Simulation summary

According to r2SCAN with spin–orbit coupling, Ba₄Fe₂PtO₁₀ in Cmce has an orbital contribution to the Pt magnetic moment with spins oriented along the a axis of -0.006 Bohr magnetons and a μ_orb of Pt (spins ∥ c) of 0.000 Bohr magnetons.
According to r2SCAN with spin–orbit coupling, CrMn₂Ru in P4/mmm has a μ_orb of Ru (spins ∥ c) of -0.016 Bohr magnetons and an orbital contribution to the Ru magnetic moment with spins oriented along the a axis of -0.023 Bohr magnetons.
According to r2SCAN with spin–orbit coupling, Sc2Hf2Co3 in R-3m has an orbital contribution to the Hf magnetic moment with spins oriented along the a axis of -0.005 Bohr magnetons.
According to r2SCAN with spin–orbit coupling, CrFe₂Ru in P4/mmm has a μ_orb of Cr (spins ∥ c) of -0.018 Bohr magnetons and an orbital contribution to the Cr magnetic moment with spins oriented along the a axis of -0.017 Bohr magnetons.
At the r2SCAN with spin–orbit coupling level, Zr₂Mn₃Al in C2/m shows an orbital moment of Zr with magnetisation in the [0.36 −0.09 1] direction of -0.005 Bohr magnetons.
At the r2SCAN with spin–orbit coupling level, Cs₂CdVBr₆ in Fm-3m shows a μ_orb of V (spins ∥ c) of -0.017 Bohr magnetons and an orbital contribution to the V magnetic moment with spins oriented along the a axis of -0.016 Bohr magnetons.
According to r2SCAN with spin–orbit coupling, E-Mg₃Cr₂Al₁₈ has an orbital contribution to the Cr magnetic moment with spins oriented along the a axis of -0.004 Bohr magnetons.
According to r2SCAN with spin–orbit coupling, MgVPt₂ in P4/mmm has an orbital contribution to the V magnetic moment with spins oriented along the a axis of 0.025 Bohr magnetons and a m_orb(V) for M ∥ b of 0.028 Bohr magnetons.
According to r2SCAN with spin–orbit coupling, W₃Mn in Pm-3n has an orbital contribution to the Mn magnetic moment with spins oriented along the a axis of 0.066 Bohr magnetons.
According to r2SCAN with spin–orbit coupling, CaFeRuSi₂ in I-4m2 has a μ_orb of Ru (spins ∥ c) of -0.002 Bohr magnetons and an orbital contribution to the Ru magnetic moment with spins oriented along the a axis of 0.013 Bohr magnetons.
At the r2SCAN with spin–orbit coupling level, VCrB in Cmcm shows a m_orb(V) for M ∥ b of -0.006 Bohr magnetons and a μ_orb of V (spins ∥ c) of -0.005 Bohr magnetons.
According to r2SCAN with spin–orbit coupling, MoCrIr6 in P-6m2 has a μ_orb of Cr (spins ∥ c) of 0.086 Bohr magnetons and an orbital contribution to the Cr magnetic moment with spins oriented along the a axis of 0.118 Bohr magnetons.
According to r2SCAN with spin–orbit coupling, Mn₃Ni in Fm-3m has an orbital contribution to the Ni magnetic moment with spins oriented along the a axis of 0.045 Bohr magnetons.
According to r2SCAN with spin–orbit coupling, MgCo in P4/nmm has an orbital contribution to the Co magnetic moment with spins oriented along the a axis of 0.081 Bohr magnetons.
At the r2SCAN with spin–orbit coupling level, Cs₂CrAs₂ in Ibam shows a μ_orb of Cr (spins ∥ c) of -0.033 Bohr magnetons.
At the r2SCAN with spin–orbit coupling level, ZrCoCuIn in F-43m shows an orbital magnetic moment of cobalt with spins along [1 −1 1] of 0.063 Bohr magnetons, an orbital magnetic moment of zirconium with spins along [110] of 0.000 Bohr magnetons and an orbital magnetic moment of cobalt with spins along [110] of 0.067 Bohr magnetons.